At the r2SCAN level, NaLuO2 in R3m shows a cell volume (hexagonal axes) of 161.9 Å³ and a number of atoms in the cell of 12. According to PBE, MgZn<sub>3</sub>O<sub>4</sub> in P3m1 has a volume of the conventional unit cell (8 atoms) of 98.77 Å³. At the r²SCAN+rVV10 level, GaICl6 in P21 shows a cell volume V of 454.7 Å³ and a number of formula units Z of 2. According to PET-OMAD-S (machine-learned potential), Ba3SrCa2Mo2O12 in P-4m2 has a volume of the unit cell of 287.5 Å³, a number of formula units Z of 1 and a volume per atom of 14.37 Å³. At the PBEsol+D3 level, Al<sub>2</sub>PBr in R3m shows a conventional cell volume (hexagonal axes) of 300.3 Å³, a number of formula units Z of 3 and a volume per atom of 25.03 Å³. According to vdW-DF-cx, In<sub>3</sub>Ga<sub>3</sub>As<sub>4</sub>P<sub>2</sub> in P3m1 has a cell volume V (Z = 1) of 305.1 Å³ and a volume per atom of 25.42 Å³. According to PBEsol, MgZnO<sub>2</sub> in P-4m2 has a unit-cell volume of 94.97 Å³ and a number of formula units Z of 2. At the SevenNet-l3i5 (machine-learned potential) level, AlSi<sub>2</sub>TaO<sub>8</sub> in I-4m2 shows a unit cell volume (Z = 2) of 239.9 Å³ and a volume per atom of 9.998 Å³. At the HSE06 level, Cu<sub>2</sub>AlInO<sub>4</sub> in P2/m shows a unit-cell volume of 94.34 Å³, a number of formula units Z of 1 and a volume per atom of 11.79 Å³. At the BEEF-vdW level, Zr<sub>2</sub>NbC in P-6m2 shows a unit-cell volume of 140.1 Å³, a number of formula units Z of 2 and a volume per atom of 17.51 Å³. At the PBEsol level, TiMo<sub>7</sub> in P4/mmm shows a cell volume V (Z = 1) of 122.2 Å³ and a volume per atom of 15.28 Å³. At the HSE06 level, Ta<sub>3</sub>Co<sub>7</sub>NiAl in P3m1 (remark: doubtful) shows a cell volume (12 atoms) of 158.7 Å³. At the SOGGA level, BeCu<sub>2</sub>GeS<sub>4</sub> in I-4 shows a cell volume V (Z = 2) of 265.8 Å³. According to r2SCAN, hexagonal NiS has a conventional cell volume of 52.61 Å³ and a number of atoms in the cell of 4. According to r2SCAN, Hf<sub>2</sub>S in P6<sub>3</sub>/mmc has a unit cell volume (Z = 2) of 116.3 Å³. According to PBEsol, TiMoAl4 in Amm2 has a unit cell volume (Z = 2) of 182.7 Å³.